First-principles data

r2SCAN+rVV10 run on KAgSbBr5 [C2/c] finished: field gradient Vzz (Sb) = 6.13 ×10²¹ V/m², field gradient's asymmetry (Sb) = 0.51, quadrupole coupling size (Sb) = 80.4 MHz, highest NQR line (Sb) = 23.0 MHz
r2SCAN meta-GGA run on Ca2CuAuN [P21/m] finished: field gradient Vzz (Cu) = -7.68 ×10²¹ V/m², field gradient's asymmetry (Cu) = 0.54, quadrupole coupling size (Cu) = 40.9 MHz, highest NQR line (Cu) = 21.4 MHz, field gradient Vzz (N) = 2.44 ×10²¹ V/m², field gradient's asymmetry (N) = 0.30
r2SCAN+rVV10 run on C6H8CuIN2 [P21/c] finished: field gradient Vzz (Cu) = 5.75 ×10²¹ V/m², field gradient's asymmetry (Cu) = 0.83, quadrupole coupling size (Cu) = 30.6 MHz, highest NQR line (Cu) = 16.9 MHz, field gradient Vzz (I) = 26.5 ×10²¹ V/m², field gradient's asymmetry (I) = 0.43
r2SCAN meta-GGA run on KNa4Ag3F12 [Im-3] finished: field gradient Vzz (K) = 0.00 ×10²¹ V/m², field gradient Vzz (Na) = 0.36 ×10²¹ V/m², field gradient's asymmetry (Na) = 0.00, quadrupole coupling size (Na) = 0.906 MHz, highest NQR line (Na) = 0.453 MHz, field gradient Vzz (Ag) = -9.40 ×10²¹ V/m²
r2SCAN+rVV10 run on C28H16Cu2F8N2O10 [P-1] finished: field gradient Vzz (N) = -5.21 ×10²¹ V/m², field gradient's asymmetry (N) = 0.05, quadrupole coupling size (N) = 2.57 MHz, highest NQR line (N) = 1.96 MHz, field gradient Vzz (Cu) = -9.58 ×10²¹ V/m², field gradient's asymmetry (Cu) = 0.04
r2SCAN meta-GGA run on Ba3O9Pd2Y [P63/mmc] finished: field gradient Vzz (Y) = 0.44 ×10²¹ V/m², field gradient's asymmetry (Y) = 0.00
r2SCAN meta-GGA run on ordered Ge0.5Si0.5 [Pmma] finished: field gradient Vzz (Ge) = 1.70 ×10²¹ V/m², field gradient's asymmetry (Ge) = 0.93, quadrupole coupling size (Ge) = 8.06 MHz, highest NQR line (Ge) = 1.24 MHz, field gradient Vzz (Si) = -0.70 ×10²¹ V/m², field gradient's asymmetry (Si) = 0.74
r2SCAN meta-GGA run on Ga2Li3Pd4 [P-3m1] finished: field gradient Vzz (Ga) = 2.75 ×10²¹ V/m², field gradient's asymmetry (Ga) = 0.00, quadrupole coupling size (Ga) = 11.4 MHz, highest NQR line (Ga) = 5.68 MHz
r2SCAN meta-GGA run on Nb6FePt [Pm-3] finished: field gradient Vzz (Nb) = 10.2 ×10²¹ V/m², field gradient's asymmetry (Nb) = 0.03, quadrupole coupling size (Nb) = 79.1 MHz, highest NQR line (Nb) = 13.2 MHz, field gradient Vzz (Fe) = 0.00 ×10²¹ V/m², field gradient Vzz (Pt) = 0.00 ×10²¹ V/m²
r2SCAN meta-GGA run on FrO4Re [I41/a] finished: field gradient Vzz (Fr) = -6.96 ×10²¹ V/m², field gradient's asymmetry (Fr) = 0.00, field gradient Vzz (Re) = 1.64 ×10²¹ V/m², field gradient's asymmetry (Re) = 0.00, quadrupole coupling size (Re) = 77.0 MHz, highest NQR line (Re) = 23.1 MHz
r2SCAN meta-GGA run on LaMgRhSn2 [P4/nmm] finished: field gradient Vzz (La) = 8.47 ×10²¹ V/m², field gradient's asymmetry (La) = 0.00, quadrupole coupling size (La) = 42.2 MHz, highest NQR line (La) = 9.04 MHz, field gradient Vzz (Mg) = -0.65 ×10²¹ V/m², field gradient's asymmetry (Mg) = 0.00
r2SCAN meta-GGA run on CoGe2RhY [I-4m2] finished: field gradient Vzz (Rh) = -1.07 ×10²¹ V/m², field gradient's asymmetry (Rh) = 0.30, field gradient Vzz (Ge) = 6.28 ×10²¹ V/m², field gradient's asymmetry (Ge) = 0.52, quadrupole coupling size (Ge) = 29.8 MHz, highest NQR line (Ge) = 4.85 MHz
r2SCAN+U run on PtCrO2 [R-3m] finished: field gradient Vzz (Cr) = 1.44 ×10²¹ V/m², field gradient's asymmetry (Cr) = 0.26, quadrupole coupling size (Cr) = 5.23 MHz, highest NQR line (Cr) = 2.64 MHz, field gradient Vzz (O) = 6.40 ×10²¹ V/m², field gradient's asymmetry (O) = 0.02
r2SCAN meta-GGA run on K2Pd3S4 [Fddd] finished: field gradient Vzz (K) = -0.95 ×10²¹ V/m², field gradient's asymmetry (K) = 0.15, quadrupole coupling size (K) = 1.38 MHz, highest NQR line (K) = 0.695 MHz, field gradient Vzz (S) = -1.77 ×10²¹ V/m², field gradient's asymmetry (S) = 0.90
r2SCAN meta-GGA run on Pd3Sc2Si [P63/mmc] finished: field gradient Vzz (Sc) = -0.98 ×10²¹ V/m², field gradient's asymmetry (Sc) = 0.00, quadrupole coupling size (Sc) = 5.19 MHz, highest NQR line (Sc) = 1.11 MHz, field gradient Vzz (Pd) = -6.65 ×10²¹ V/m², field gradient's asymmetry (Pd) = 0.21
r2SCAN meta-GGA run on IrPdRh [Pmmn] finished: field gradient Vzz (Rh) = -0.79 ×10²¹ V/m², field gradient's asymmetry (Rh) = 0.52, field gradient Vzz (Pd) = 1.70 ×10²¹ V/m², field gradient's asymmetry (Pd) = 0.43, quadrupole coupling size (Pd) = 27.2 MHz, highest NQR line (Pd) = 7.89 MHz
r2SCAN meta-GGA run on As2ScZr2 [P4/mbm] finished: field gradient Vzz (Sc) = -3.23 ×10²¹ V/m², field gradient's asymmetry (Sc) = 0.00, quadrupole coupling size (Sc) = 17.2 MHz, highest NQR line (Sc) = 3.68 MHz, field gradient Vzz (Zr) = -6.27 ×10²¹ V/m², field gradient's asymmetry (Zr) = 0.04
r2SCAN+rVV10 run on AuK5Sb2 [R-3m] finished: field gradient Vzz (Sb) = 12.1 ×10²¹ V/m², field gradient's asymmetry (Sb) = 0.00, quadrupole coupling size (Sb) = 158 MHz, highest NQR line (Sb) = 47.5 MHz
r2SCAN meta-GGA run on La3MgZn4 [R-3m] finished: field gradient Vzz (Mg) = 0.62 ×10²¹ V/m², field gradient's asymmetry (Mg) = 0.00, quadrupole coupling size (Mg) = 2.97 MHz, highest NQR line (Mg) = 0.890 MHz
r2SCAN meta-GGA run on Pd2Rh5Ru [I4/mmm] finished: field gradient Vzz (Ru) = -0.72 ×10²¹ V/m², field gradient's asymmetry (Ru) = 0.00, quadrupole coupling size (Ru) = 7.97 MHz, highest NQR line (Ru) = 2.39 MHz, field gradient Vzz (Pd) = 1.70 ×10²¹ V/m², field gradient's asymmetry (Pd) = 0.00
r2SCAN+rVV10 run on C10H14B2Cl4N2O4Pd [P-1] finished: field gradient Vzz (N) = 1.62 ×10²¹ V/m², field gradient's asymmetry (N) = 0.63, quadrupole coupling size (N) = 0.798 MHz, highest NQR line (N) = 0.724 MHz, field gradient Vzz (B) = 2.96 ×10²¹ V/m², field gradient's asymmetry (B) = 0.20
r2SCAN+rVV10 run on C10H20N4O4S [P-1] finished: field gradient Vzz (S) = 21.2 ×10²¹ V/m², field gradient's asymmetry (S) = 0.56, quadrupole coupling size (S) = 35.6 MHz, highest NQR line (S) = 18.7 MHz
r2SCAN meta-GGA run on Ta2Nb5Ga [I4/mmm] finished: field gradient Vzz (Ta) = 9.61 ×10²¹ V/m², field gradient's asymmetry (Ta) = 0.00, quadrupole coupling size (Ta) = 737 MHz, highest NQR line (Ta) = 158 MHz, field gradient Vzz (Ga) = 1.19 ×10²¹ V/m², field gradient's asymmetry (Ga) = 0.00
r2SCAN meta-GGA run on CuGdSi [P63/mmc] finished: field gradient Vzz (Gd) = -3.12 ×10²¹ V/m², field gradient's asymmetry (Gd) = 0.00, quadrupole coupling size (Gd) = 95.7 MHz, highest NQR line (Gd) = 47.8 MHz, field gradient Vzz (Cu) = 6.73 ×10²¹ V/m², field gradient's asymmetry (Cu) = 0.00
r2SCAN meta-GGA run on InMnPdPt [I-4m2] finished: field gradient Vzz (Mn) = 0.33 ×10²¹ V/m², field gradient's asymmetry (Mn) = 0.00, quadrupole coupling size (Mn) = 2.66 MHz, highest NQR line (Mn) = 0.798 MHz, field gradient Vzz (Pd) = -2.11 ×10²¹ V/m², field gradient's asymmetry (Pd) = 0.30
r2SCAN meta-GGA run on O13Pb4TeTi3 [R3m] finished: field gradient Vzz (Ti) = 5.07 ×10²¹ V/m², field gradient's asymmetry (Ti) = 0.00, quadrupole coupling size (Ti) = 30.3 MHz, highest NQR line (Ti) = 6.48 MHz, field gradient Vzz (Te) = -1.34 ×10²¹ V/m², field gradient's asymmetry (Te) = 0.00
r2SCAN meta-GGA run on four-layer hexagonal BaO3Ru finished: field gradient Vzz (Ru) = 3.52 ×10²¹ V/m², field gradient's asymmetry (Ru) = 0.00, quadrupole coupling size (Ru) = 39.1 MHz, highest NQR line (Ru) = 11.7 MHz
r2SCAN+rVV10 run on GdH2I4U [P-6m2] finished: field gradient Vzz (Gd) = 6.07 ×10²¹ V/m², field gradient's asymmetry (Gd) = 0.01, quadrupole coupling size (Gd) = 186 MHz, highest NQR line (Gd) = 93.1 MHz
r2SCAN+rVV10 run on At6Fr2NaPu [Fm-3m] finished: field gradient Vzz (Fr) = -0.52 ×10²¹ V/m², field gradient's asymmetry (Fr) = 0.00, field gradient Vzz (Na) = 0.00 ×10²¹ V/m², field gradient Vzz (At) = 25.1 ×10²¹ V/m², field gradient's asymmetry (At) = 0.19
r2SCAN meta-GGA run on NiTi3 [Pm-3n] finished: field gradient Vzz (Ti) = 6.82 ×10²¹ V/m², field gradient's asymmetry (Ti) = 0.06, quadrupole coupling size (Ti) = 40.7 MHz, highest NQR line (Ti) = 8.72 MHz, field gradient Vzz (Ni) = -0.18 ×10²¹ V/m², field gradient's asymmetry (Ni) = 0.62
r2SCAN meta-GGA run on CuMg2Zn [Cmcm] finished: field gradient Vzz (Mg) = -0.88 ×10²¹ V/m², field gradient's asymmetry (Mg) = 0.73, quadrupole coupling size (Mg) = 4.25 MHz, highest NQR line (Mg) = 1.18 MHz, field gradient Vzz (Cu) = -1.09 ×10²¹ V/m², field gradient's asymmetry (Cu) = 0.23
r2SCAN+rVV10 run on BiCdI [P21/m] finished: field gradient Vzz (Bi) = -19.1 ×10²¹ V/m², field gradient's asymmetry (Bi) = 0.88, quadrupole coupling size (Bi) = 195 MHz, highest NQR line (Bi) = 30.3 MHz, field gradient Vzz (Cd) = -13.2 ×10²¹ V/m², field gradient's asymmetry (Cd) = 0.05